Simulation summary

* ScHgH (space group P4/nmm): GGA-PBEsol volumetric mass density 9.36 g cm⁻³, density of states at the Fermi level 0.62 per eV per atom
* rock-salt LiCl (space group Fm-3m), +3% biaxial strain in the (110) plane: GW (G₀W₀@PBEsol) calculated smallest valence-to-conduction band gap at the same k-point 8.602 eV [experiment: unstrained LiCl (Fm-3m): band gap = 9.33 eV]
* GaAl$_2$N$_3$ (gallium aluminum nitride) (space group I4/mmm), +1% axial strain in the [100] direction: GGA-PBE hole conductivity effective mass (directional harmonic mean) 0.715 m_0
* Ni$_2$CuAl intermetallic (space group Fm$\bar{3}$m): r²SCAN maximum local magnetic moment 0.17 μ_B, J$_s$ 0.08 T, Fermi-level spin polarization magnitude 12 %, energy of the lowest non-ferromagnetic order relative to the ferromagnetic state 1 meV per magnetic atom
* ScTaO$_4$ (scandium tantalum oxide) (space group P$\bar{4}$m2), external pressure of 3 GPa: LDA (VWN) calculated smallest valence-to-conduction band gap at the same k-point 2.909 eV
* YScO3 (space group Pnma): GGA-PBE calculated band gap E$_g$ 4.5 eV [experiment: YScO3 (phase not stated): band gap = 5.8 eV (film, co-sputtered on Ge)]
* orthorhombic PtSi(100), film 14.0 angstroms in thickness: LDA work function φ 5.2 eV [experiment: PtSi (Pnma): work function = 5.4 eV (approximate mid-value of reported values)]
* Ti2PdSb3 (space group P-4m2): r²SCAN magnetic moment per atom 0.0 μB per atom